Computed values

Ga₈Ag₂Ir [C2/m, no. 12] / r2SCAN / formation enthalpy -0.10 eV per atom
HT-PtTiGe [Pnma, no. 62] / r2SCAN / formation enthalpy -0.84 eV per atom
YbPmS₃ [Cmcm, no. 63] / r2SCAN / formation enthalpy -2.23 eV per atom
Pd₉Zr₂Mg [P4/mmm, no. 123] / r2SCAN / formation enthalpy -0.75 eV per atom